Computed values

Compound & Symmetry & Case & Method & Result \\
\hline
Cr3CsS5 & C2/m, no. 12 & - & HSE06 & calculated direct band gap 2.12 eV \\
bilayer YAgP2Se6 & - & - & r2SCAN+rVV10 & normal stiffness Kn 41.1 GPa/nm; interfacial shear stiffness 17.5 GPa/nm; vertical gap between the layers' outermost atomic centres 3.15 Å \\
ZnRhNiV & P4mm, no. 99 & - & r2SCAN & magnetic polarization J 0.46 T; spin polarisation P(EF) 46 % \\
CoMgCsH6 & P312, no. 149 & - & r2SCAN & B0 32 GPa \\
Pt2Ca2Si3 & Cmcm, no. 63 & - & r2SCAN & perceptual lightness L* 71; color coordinate a* -1; CIE 1976 b* coordinate -1; colour coordinate C* (CIELAB) 1 \\
CoVP2 & Pmc21, no. 26 & - & r2SCAN + spin-orbit coupling & μ_orb of V (spins ∥ a) -0.002 Bohr magnetons; μ_orb of Co (spins ∥ a) 0.004 Bohr magnetons; V orbital moment for magnetization along the b axis -0.002 Bohr magnetons; Co orbital moment for magnetization along the b axis 0.004 Bohr magnetons \\
cesium hydrosulfide & P21/m, no. 11 & cell parameters taken from CsHSe & HSE06+BSE & EB of the lowest-lying direct exciton 1.231 eV; lowest bright exciton energy 2.814 eV; n(589 nm) with excitonic effects 1.891 \\
ordered Ga0.75Al0.25Sb & P-43m, no. 215 & - & DD-r2SCANH with spin-orbit coupling & Eg^dir − Eg (DD-r2SCANH) 0.04 eV \\
K2LiCoH6 & P-3m1 & - & r2SCAN & dE_g/dP 62.0 meV/GPa; calculated volumetric deformation potential of the energy gap -1.24 eV; calculated dE_g^dir/d ln V -1.27 eV; bulk modulus 20.0 GPa \\
ordered Mg0.5Zn0.5O & R-3m, no. 166 & (10-17)-oriented surface, terminated by half a plane of Zn, with O beneath, from the bulk band edges & r2SCAN & conduction band minimum below the vacuum level 2.0 eV \\
AgAuHf & I4mm, no. 107 & - & PBEsol & softest optical mode frequency at q = 0 (negative if unstable) 104.2 cm-1 \\
Bi4O5S & P4/mmm & - & r2SCAN+rVV10 & crystallographic density Dx 7.96 g cm⁻³; E_hull (compound itself excluded from the hull) 243 meV/atom; E_coh 3.74 eV/atom \\
AlV2 & I4/mmm, no. 139 & - & LDA & softest optical mode frequency at q = 0 (negative if unstable) 268.3 cm-1 \\
CuBa & Pnma, no. 62 & - & r2SCAN & volume-normalised absorption cross-section of a small spherical particle in water over 400–700 nm 35 μm²/μm³; volume-normalised absorption cross-section of a small spherical particle in water over 700–1350 nm 7.3 μm²/μm³ \\
HfNi2O5 & R-3m, no. 166 & - & r2SCAN+U & volume per atom 12 Å³/atom \\
In3Au4Y & R-3m, no. 166 & - & r2SCAN & volume-normalised absorption cross-section of a small spherical particle in water over 400–700 nm 12 μm²/μm³; volume-normalised absorption cross-section of a small spherical particle in water over 700–1350 nm 3.2 μm²/μm³ \\
V5Se2S2 & C2/m, no. 12 & - & r2SCAN & average net Bader charge per V atom 0.96 e; average net Bader charge per Se atom -1.12 e; average net Bader charge per S atom -1.29 e \\
C3H2N6O2 & P212121, no. 19 & - & r2SCAN+rVV10 & convex hull distance ΔE_hull 635 meV/atom; E_coh 4.61 eV/atom; crystallographic density Dx 1.83 g cm⁻³ \\
RuNiTi2 & P4/mmm, no. 123 & - & r2SCAN & interband imaginary permittivity ε″ at 0.5 eV 65; interband imaginary permittivity ε″ at 0.75 eV 50; interband imaginary permittivity ε″ at 1 eV 29; interband imaginary permittivity ε″ at 1.25 eV 23; interband imaginary permittivity ε″ at 1.5 eV 22; interband imaginary permittivity ε″ at 2 eV 23 \\
B2 AuGd & - & - & r2SCAN & maximum spin moment within an atomic sphere 7.18 Bohr magnetons \\
BiSbOS2 & P4/nmm, no. 129 & - & rVV10 & volume per atom 22 Å³/atom \\
Zr5Pb3 & P63/mcm & - & r2SCAN & elastic shear modulus 45.6 GPa; Young's modulus E 120 GPa; Poisson's ratio (μ) 0.31; crystallographic density Dx 9.47 g cm⁻³; bulk modulus 104 GPa; elastic anisotropy (universal index) 0.55 \\
tin diselenide & R-3m, no. 166 & cell parameters taken from ZrSe2 & HSE06+D3 & stiffness matrix element C33 19.28 GPa; stiffness matrix element C44 3.36 GPa; Poisson's ratio (Voigt–Reuss–Hill average) 0.267 \\
InMn2Na3S6 & P-1, no. 2 & - & r2SCAN & maximum spin moment within an atomic sphere 3.69 Bohr magnetons \\